Within r2SCAN+rVV10, tetragonal ordered InSb0.5As0.5 (P-4m2) is found to have a calculated density of 5.65 g/cm^3, a decomposition energy ΔEd (compound minus competing phases) of 23 meV atom⁻¹, a cohesive energy of 3.05 eV atom⁻¹ and a density of states at the Fermi level of 0.00 per eV per atom. Co74B19P7 metallic glass (at.%) was studied in r2SCAN (remark: a learned potential made the glass), where its mass density (ρ) equals 8.09 g/cm^3.